{"formula": "orthorhombic Co₅Cu₇", "sg": "Cmmm, no. 65", "xc": "SevenNet-l3i5 (machine-learned potential)", "unit cell volume [Å³]": 275.0, "number of formula units Z": 2}
{"formula": "tetragonal Pd₄Pt₄Si₃Ge", "sg": "I4mm, no. 107", "xc": "MACE-MPA-0 (machine-learned potential)", "unit cell volume [Å³]": 372.8, "number of formula units Z": 2}
{"formula": "tetragonal MgZr₃Zn₄", "sg": "I4/mmm, no. 139", "xc": "r2SCAN", "volume of the conventional unit cell (16 atoms) [Å³]": 285.9}
{"formula": "ScNi2Sb", "sg": "P63/mmc", "xc": "r2SCAN", "cell volume (Z = 2) [Å³]": 125.4, "volume per atom [Å³]": 15.68}
{"formula": "trigonal BaBePH", "sg": "P3m1, no. 156", "xc": "revTPSS", "unit cell volume (4 atoms) [Å³]": 68.73}
{"formula": "cubic ordered PbZr₀.₅Ti₀.₅O₃", "sg": "Fm-3m, no. 225", "xc": "r2SCAN", "unit-cell volume [Å³]": 526.2, "number of atoms in the cell": 40}
{"formula": "orthorhombic Cs₂InP", "sg": "Amm2, no. 38", "xc": "PET-MAD-S 1.6 (machine-learned potential)", "unit-cell volume [Å³]": 324.3, "number of formula units Z": 2}
{"formula": "monoclinic Pd₃PtS₈", "sg": "C2/m, no. 12", "xc": "r2SCAN", "cell volume (Z = 2) [Å³]": 426.3, "volume per atom [Å³]": 17.76}
{"formula": "cubic Zr₃Zn", "sg": "Pm-3m, no. 221", "xc": "LDA", "cell volume [Å³]": 76.65, "number of atoms in the cell": 4}
{"formula": "monoclinic PbSnZn₂Te₄", "sg": "C2/m, no. 12", "xc": "r2SCAN", "volume of the unit cell [Å³]": 450.7, "number of formula units Z": 2, "volume per atom [Å³]": 28.17}
{"formula": "cubic YAg₂In", "sg": "Fm-3m, no. 225", "xc": "HISS", "unit-cell volume [Å³]": 338.7, "number of atoms in the cell": 16, "volume per atom [Å³]": 21.17}
{"formula": "tetragonal RuPdGe₂", "sg": "P4/mmm, no. 123", "xc": "r2SCAN", "unit cell volume (Z = 1) [Å³]": 58.29}
{"formula": "tetragonal Ca₂Ag₄InSn₃", "sg": "P-4m2, no. 115", "xc": "r2SCAN", "unit cell volume (10 atoms) [Å³]": 240.9, "volume per atom [Å³]": 24.09}
{"formula": "tetragonal Sc₂Au₂CdCu", "sg": "I4/mmm, no. 139", "xc": "BEEF-vdW", "volume of the conventional unit cell (Z = 4) [Å³]": 454.1, "volume per atom [Å³]": 18.92}
{"formula": "monoclinic KPuSnS₃", "sg": "P2₁/m, no. 11", "xc": "r2SCAN+rVV10", "unit cell volume [Å³]": 355.2, "number of atoms in the cell": 12}
{"formula": "triclinic InGaTeS₅", "sg": "P1, no. 1", "xc": "WC", "cell volume V [Å³]": 208.8, "number of formula units Z": 1}
{"formula": "monoclinic C₅H₁₁CuNO₇S", "sg": "P2₁, no. 4", "xc": "r2SCAN+rVV10", "unit-cell volume (52 atoms) [Å³]": 465.4}
{"formula": "monoclinic In₂ScB₂N₅", "sg": "Cm, no. 8", "xc": "r2SCAN", "cell volume (Z = 2) [Å³]": 214.6}
{"formula": "tetragonal SrCoIrSi₂", "sg": "I-4m2, no. 119", "xc": "r2SCAN", "volume of the conventional unit cell (10 atoms) [Å³]": 172.8, "volume per atom [Å³]": 17.28}
{"formula": "tetragonal TiW₅Cu₂", "sg": "P-4m2, no. 115", "xc": "SevenNet-0 (machine-learned potential)", "volume of the conventional unit cell [Å³]": 120.1, "number of atoms in the cell": 8}
{"formula": "cubic PdTeSe", "sg": "P2₁3, no. 198", "xc": "PBEsol", "conventional cell volume [Å³]": 257.1, "number of formula units Z": 4}
{"formula": "cubic magnesium arsenide", "sg": "Pn-3m, no. 224", "xc": "PW91", "volume of the conventional unit cell [Å³]": 239.5, "number of atoms in the cell": 10, "volume per atom [Å³]": 23.95}
{"formula": "cubic Ba₄Se₃S", "sg": "Pm-3m, no. 221", "xc": "PBE", "unit-cell volume [Å³]": 287.9, "number of formula units Z": 1}
{"formula": "orthorhombic titanium monosilicide", "sg": "Cmmm, no. 65", "xc": "PET-OMat-S (machine-learned potential)", "cell volume [Å³]": 58.47, "number of formula units Z": 2}
{"formula": "trigonal Rh₄NiMn₅", "sg": "P3m1, no. 156", "xc": "PBEsol", "unit cell volume [Å³]": 117.1, "number of atoms in the cell": 10}
{"formula": "orthorhombic ScHfSi", "sg": "Ima2, no. 46", "xc": "r2SCAN", "cell volume V [Å³]": 230.3, "number of formula units Z": 4}
{"formula": "rhombohedral barium oxide", "sg": "R3m, no. 160", "xc": "r2SCAN", "unit cell volume (hexagonal axes, 36 atoms) [Å³]": 763.2}
{"formula": "orthorhombic AgPdSn", "sg": "Amm2, no. 38", "xc": "PBEsol", "cell volume V (6 atoms) [Å³]": 107.7, "volume per atom [Å³]": 17.95}
{"formula": "BaSn6", "sg": "Cmcm", "xc": "r2SCAN", "volume of the conventional unit cell (28 atoms) [Å³]": 959.0}
{"formula": "tetragonal MnPd₃Zn₁₂", "sg": "P4/mmm, no. 123", "xc": "r2SCAN", "unit-cell volume (16 atoms) [Å³]": 221.9, "volume per atom [Å³]": 13.87}
{"formula": "hexagonal Co₆Ge₂Si", "sg": "P-6, no. 174", "xc": "PBEsol", "cell volume (9 atoms) [Å³]": 99.61, "volume per atom [Å³]": 11.07}
{"formula": "tetragonal TiZnAl₂", "sg": "P4/mmm, no. 123", "xc": "r2SCAN+rVV10", "unit-cell volume (Z = 1) [Å³]": 59.76}